Calculated properties

formula  space group  case  functional  result
chalcopyrite lithium gallium telluride  -  -  hybrid DFT (HSE06)  net moment 0.00 μB per atom
LiPa5S8  C2, No. 5  -  DFT (r2SCAN)  states at the Fermi level per eV per atom of its element (Pa 6d) 0.35; states at the Fermi level per eV per atom of its element (Pa 5f) 1.24; states at the Fermi level per eV per atom of its element (S 3p) 0.037
La2YBi2  P4/mbm, No. 127  -  r2SCAN+rVV10  electrons per atom (filled shells, La 5d) 2.2; band centre from the Fermi level (filled shells, La 5d) -2.05 eV; electrons per atom (filled shells, La 4f) 0.1; band centre from the Fermi level (filled shells, La 4f) -1.68 eV; electrons per atom (filled shells, Y 4d) 1.8; band centre from the Fermi level (filled shells, Y 4d) -1.68 eV
CsKCN2  Cm  -  hybrid DFT (HSE06)  theoretical band gap 3.97 eV
ScCo2As2  P4/nmm, No. 129  -  DFT (r2SCAN)  electrons per atom (filled shells, As 4p) 3.7; band centre from the Fermi level (filled shells, As 4p) -4.79 eV
Zr2MnFe3  P6_3/mmc, No. 194  -  DFT (r2SCAN)  net moment 1.22 μB per atom
Cu2HgGeSeS3  Cm, No. 8  T = 300 K  DFT (r2SCAN)  lattice thermal conductivity within one 100 nm grain (a) 1.1 W/(m K); lattice thermal conductivity within one 100 nm grain (b) 1.1 W/(m K); lattice thermal conductivity within one 100 nm grain (c) 0.85 W/(m K)
CsIrHBr6  P1, No. 1  -  hybrid DFT (HSE06)  theoretical least direct gap 0.98 eV
BeCu2GeS4  I-4  -1.5% biaxial strain in the (001) plane  DFT (r2SCAN)  median energy of the optical transitions 5.531 eV; energy relative to the unstrained cell 3.239 meV/atom; mean in-plane stress, positive in tension -1.922 GPa
MgPb2S3  P-3m1, No. 164  -  DFT (PBEsol)  elastic constant C13 49.47 GPa; elastic constant C33 104.6 GPa; elastic constant C44 45.63 GPa; Poisson's ratio (Hill average) 0.285; longitudinal speed of sound in a polycrystal 4.101 km/s; transverse speed of sound in a polycrystal 2.249 km/s
lithium aluminum hydride  P2/c, No. 13  -  DFT (r2SCAN)  mean energy to give off all its H2 0.49 eV per molecule; mass that it can give off as H2 10.62 %
FeNi8  I4/mmm, No. 139  -  DFT (PBEsol)  phonon-limited resistivity at 300 K along the best direction 1.92 μΩ cm; mean spin polarisation of a current that phonons alone scatter 84 %; size of the mean spin polarisation of a current that phonons alone scatter 84 %; largest spin polarisation along any direction of a current that phonons alone scatter 84 %